DFT results

According to r2SCAN, Mn2Ir5ZnB2 [P4/mbm] has a volume of the unit cell of 253.4 Å³ and a number of formula units Z of 2.
According to MACE-MPA-0 (machine-learned potential), monoclinic PbSr2C3O9 [C2] has a volume of the unit cell of 449.4 Å³ and a number of formula units Z of 2.
At the MACE-MPA-0 (machine-learned potential) level, monoclinic cadmium mercury zinc sulfide (Cd2HgZnS4) [Cm] shows a volume of the unit cell of 745.1 Å³ and a number of formula units Z of 4.
At the SevenNet-0 (machine-learned potential) level, Ta3NbN4 [Pmm2] shows a volume of the unit cell of 87.91 Å³ and a number of atoms in the cell of 8.
According to PBEsol, monoclinic RhCs3ClF5 [Cm] has a volume of the unit cell (Z = 2) of 538.3 Å³.
At the HSE06 level, triclinic tantalum hafnium niobium carbide (Ta4HfNb3C4) [P1] shows a volume of the unit cell of 169.0 Å³, a number of formula units Z of 1 and a volume per atom of 14.08 Å³.
According to PBE, trigonal ordered Mg0.5Cd0.5Se [P3m1] has a volume of the unit cell (4 atoms) of 112.9 Å³.
According to r2SCAN, orthorhombic intermetallic YRhIn [Pnma] has a volume of the unit cell of 253.4 Å³ and a number of atoms in the cell of 12.
At the r2SCAN+rVV10 level, monoclinic GdKSiS4 [P2_1] shows a volume of the unit cell (14 atoms) of 341.2 Å³.
At the r2SCAN+rVV10 level, VPtSe3Te [C2/m] shows a volume of the unit cell of 538.5 Å³ and a number of atoms in the cell of 24.
According to PBE, Pb2WMoO8 [I-4] has a volume of the unit cell of 374.8 Å³, a number of atoms in the cell of 24 and a volume per atom of 15.62 Å³.
At the MACE-MPA-0 (machine-learned potential) level, tetragonal yttrium copper oxide (Y2CuO4) [I4/mmm] shows a volume of the unit cell of 178.4 Å³, a number of atoms in the cell of 14 and a volume per atom of 12.74 Å³.
At the SevenNet-l3i5 (machine-learned potential) level, tetragonal niobium lead arsenide (NbPbAs) [P4/nmm] shows a volume of the unit cell (6 atoms) of 125.0 Å³.
At the SevenNet-0 (machine-learned potential) level, MnNi2Ga [P4/mmm] (remark: doubtful: it relaxed to a cell whose proportions differ from the given one's by over 8%) shows a volume of the unit cell of 48.58 Å³ and a number of formula units Z of 1.
At the r2SCAN level, tetragonal calcium zirconium oxide (Ca2ZrO3) [P4/mmm] shows a volume of the unit cell of 95.94 Å³ and a number of formula units Z of 1.
According to r2SCAN, orthorhombic scandium manganese germanide (Sc3Mn4Ge4) [Immm] has a volume of the unit cell (Z = 2) of 375.5 Å³.